Computed values

AuSi4 (space group Ccce, orthorhombic) / rSCAN / unit cell volume: 323.9 Å³ / number of atoms in the cell: 20
MoSnS3Se (space group C2/m, monoclinic) / PET-OMAD-S (machine-learned potential) / unit cell volume (24 atoms): 531.5 Å³
GaTe (space group R-3m, rhombohedral) / HSE06+D3 / cell volume V (hexagonal axes, Z = 6): 345.5 Å³ / volume per atom: 28.79 Å³
SnTaSbO6 (space group C2, monoclinic) / DFT (r2SCAN) / unit cell volume (36 atoms): 463.5 Å³ / volume per atom: 12.87 Å³